AgAl (P-6m2)
functional: PET-OMat-S (machine-learned potential)
unit-cell volume (Z = 1): 33.65 Å³

cubic potassium manganese fluoride
functional: r²SCAN
unit-cell volume (Z = 1): 73.35 Å³